HSE06 predicts that holes in HoAgTe₂ (space group P4̄2₁m) has a Seebeck coefficient (1e+18 cm⁻³ doping, 300 K) of 373 μV K⁻¹, a Seebeck coefficient (1e+19 cm⁻³ doping, 300 K) of 186 μV K⁻¹, a Seebeck coefficient (1e+20 cm⁻³ doping, 300 K) of 71 μV K⁻¹ and a Seebeck coefficient (1e+21 cm⁻³ doping, 300 K) of 41 μV K⁻¹.
r2SCAN gives ordered Mg₂PdGa₀.₅Al₀.₅ (space group P6̄2m) a volume per atom of 17.9 Å³/atom.
HSE06 predicts that Tl2Sc2PaS6 (space group C2/m) has a calculated min. direct gap of 1.70 eV.
ensemble Monte Carlo (on r²SCAN's valleys corrected by HSE06) gives HgGaAlGeAs4 (space group I-4) (bands: hse06, direction: fastest, kelvin: 300, field: 32, length: 50) a mean electron velocity over the first 50 nm of travel (E = 32 kV/cm) of 4.28 10⁷ cm/s and an electron drift mobility in the field direction from Monte Carlo simulation of 13000 cm²/Vs.
r²SCAN+rVV10 predicts that C₁₀H₄O₂S₂ (space group P2₁/c) has a principal EFG component Vzz at the O site of -17.2 ×10²¹ V/m², an O-site field-gradient asymmetry parameter of 0.15, a size of the O NMR quadrupolar coupling CQ of 10.7 MHz, a highest-frequency O NQR line of 3.18 MHz, a principal EFG component Vzz at the S site of 15.0 ×10²¹ V/m² and a S-site field-gradient asymmetry parameter of 0.23.
r2SCAN predicts that Mn4RuSiB2 (space group I4/mcm) has a bulk modulus K of 162 GPa.
r²SCAN+rVV10 gives NpO2I (space group P21/m) a magnitude of ms(Np) with SOC of 1.64 μ_B.
r2SCAN predicts that ordered LaPt₂Sb₀.₅As₁.₅ (space group P4̄m2) has a PDOS(EF) of arsenic 4p orbitals per eV per atom of As of 0.24.
r2SCAN predicts that ScAuSb₂ (space group Cm) has a 46 component of the elastic stiffness tensor in Voigt notation of -6.2 GPa.
r2SCAN predicts that CaPdCu4 (space group P-6m2) has a bulk modulus K of 110 GPa.
HSE06 + SOC gives holes in vacancy-ordered double perovskite rubidium hexabromotitanate(IV) a Seebeck coefficient (1e+18 cm⁻³ doping, 900 K) of 791 μV K⁻¹, a Seebeck coefficient (1e+19 cm⁻³ doping, 900 K) of 592 μV K⁻¹, a Seebeck coefficient (1e+20 cm⁻³ doping, 900 K) of 395 μV K⁻¹ and a Seebeck coefficient (1e+21 cm⁻³ doping, 900 K) of 205 μV K⁻¹.
HSE06 predicts that Cs₈SnSb₄ (space group Fd3̄m) has a calculated min. direct gap of 0.55 eV and a calculated band gap including spin-orbit coupling of 0.46 eV.